AlOCl [No. 59] | r2SCAN+rVV10 | maximum zone-center phonon frequency without the nonanalytic correction 819 cm^-1 | frequency of the most intense Raman mode in the 120–400 cm⁻¹ range 250 cm^-1 | absolute Raman efficiency of the dominant line in the 120–400 cm⁻¹ window 109.4 10⁻⁹ per cm and steradian | total Raman scattering efficiency in the 120–400 cm⁻¹ range (excluding LO modes) 140.1 10⁻⁹ per cm and steradian | Raman area ratio A_peak/A_total (strongest peak within 120–400 cm⁻¹ over full spectrum) 72 %
TiOF [No. 12], double counting: following, kelvin: 600 | PBEsol+DMFT at 600 K | smaller of the magnetic-ion shares of the valence and conduction band edge states in DMFT, taken as 0 when no gap exists or a wide band sets it 0.0 %
Cs2CaSiO4 [Pmn21] | r²SCAN | volume per atom 20 Å3/atom
bcc Rb | AM05 | second-order elastic constant C44 2.09 GPa | direction-averaged Drude plasma frequency 3.739 eV | ρ0λ averaged over transport directions 25.69 10⁻¹⁶ Ω m² [measured: C44 = 1.64 GPa (single crystal, 298 K), plasma energy = 3.65 eV (from optical plasma edge, core polarisation neglected)]